Computed values

The point defect As(P) in tetragonal ordered InAs0.5P0.5 in P-4m2 (in the growth that favours it most) was studied in r²SCAN+rVV10 with HSE06 band edges, where its midgap formation energy equals -0.04 eV.
Within r²SCAN+rVV10 with HSE06 band edges, F on S's site in Mg2Cd3TeS4 in I-4m2 (site 4f at 0 0.5 0.64, in the growth that favours it most) is found to have a midgap formation energy of 1.47 eV.
The point defect Sb(Ge) in tetragonal ordered Ge0.25Si0.75 in P-4m2 (in the growth that favours it most) was studied in r²SCAN with HSE06 band edges (remark: further charges may be stable), where its midgap formation energy equals 0.68 eV.
The point defect Cr(Y) in rhombohedral YRbO2 in R-3m (in the growth that favours it most) was studied in r²SCAN with HSE06 band edges, where its midgap formation energy equals 1.16 eV.